DFT results

At the r2SCAN with spin–orbit coupling level, Zr3Pt4Sb4 (I-42m) shows a VB spin splitting of 0.00 meV, a coefficient α of the SOC-induced valence-band spin splitting of 0.10 eV Å, a conduction band spin-splitting energy of 23 meV and a k-linear conduction-band spin-splitting coefficient of 0.41 eV Å.
At the DFT (r2SCAN) level, CaScSn (P4/nmm, No. 129) shows a bulk modulus K of 47 GPa.
At the r2SCAN+U level, CsPuI₆ (P1̄, No. 2) shows a ΔHf of -1.08 eV atom⁻¹.
At the hybrid DFT (HSE06) level, a nearest-neighbor P_Si–Hᵢ pair in Si shows a metastable charge-state transition level (+1/+2) referenced to the VBM of 0.45 eV and a metastable charge-state transition level (+1/+2) under the CBM of 0.69 eV.
At the DFT (r2SCAN) level, PdPtCuAu (P4mm, No. 99) shows a DOS(EF) (with SOC) of 0.61 per eV per atom.
At the r2SCAN+rVV10 level, C₄H₆O₆ (P1̄, No. 2) shows an E above hull of 125 meV/atom, a cohesive energy per atom of 4.74 eV atom⁻¹ and a density of 1.94 g/cm3.
According to DFT (r2SCAN), Zr₂Co₂Pd (P4/mbm, No. 127) (remark: With all its spins parallel, the crystal lies 1.7 meV per spin above this order in r2SCAN, which is far less than in the model. So its spins don't follow the model, and none of these values can be relied on) has a TN of 434 K, a mean-field estimate of the ordering temperature of 706 K, a Weiss constant θ of 558 K and a bandwidth of spin-wave excitations of 939 meV.
At the DFT (r2SCAN) level, Rb₂Mg(TeO₃)₂ (R3̄m, No. 166) shows a Mg NQCC (absolute value) of 1.15 MHz, a Mg NQR frequency ν_NQR (highest line) of 0.346 MHz, a Te-site Vzz of -40.5 ×10²¹ V/m², an EFG asymmetry parameter η at the Te site of 0.00, an O-site Vzz of 10.2 ×10²¹ V/m² and an EFG asymmetry parameter η at the O site of 0.01.
According to DFT (r2SCAN), ScTiN2 (R-3m) has a calculated energy gap of 0.00 eV.
According to DFT (r2SCAN), La₂PdCu (P4/mmm, No. 123) has a density of 7.596 g/cm3, an average nearest-neighbour interatomic distance of 3.164 Å, a lattice parameter a of 3.677 Å, a unit-cell parameter c of 7.239 Å and a mean La-site bond distance (CN = 8) of 3.168 Å.
At the DFT (r2SCAN) level, CaMnTi₂N₄ (Cmcm, No. 63) shows a Mn NQCC (absolute value) of 12.7 MHz, a Mn NQR frequency ν_NQR (highest line) of 3.52 MHz, a Ti-site Vzz of 1.98 ×10²¹ V/m², an EFG asymmetry parameter η at the Ti site of 0.84, a Ti NQCC (absolute value) of 11.8 MHz and a Ti NQR frequency ν_NQR (highest line) of 2.34 MHz.
According to DFT-PBEsol, the (0001) surface of Ti₄Ag₉C₃ (R3̄m, No. 166) has a surface formation energy of 0.97 J m-2.
According to DFT (LDA), ordered Mg₀.₅Cd₀.₅SiP₂ (I4̄, No. 82) ((001)-plane biaxial strain: +2.4%) has a V/N of 20.9 Å^3/atom.
At the r2SCAN0 level, Ga3BP3Sb (Amm2) shows a calculated energy gap of 2.34 eV.
According to SG4, ordered CdSiP₀.₅SbAs₀.₅ (C2, No. 5) has a V/N of 25.7 Å^3/atom.
At the r2SCAN+rVV10 level, BaCd₂SbP (P3m1, No. 156) shows a Ba-site Vzz of -0.50 ×10²¹ V/m², an EFG asymmetry parameter η at the Ba site of 0.00, a Ba NQCC (absolute value) of 2.85 MHz, a Ba NQR frequency ν_NQR (highest line) of 1.43 MHz, a Sb-site Vzz of 2.17 ×10²¹ V/m² and an EFG asymmetry parameter η at the Sb site of 0.00.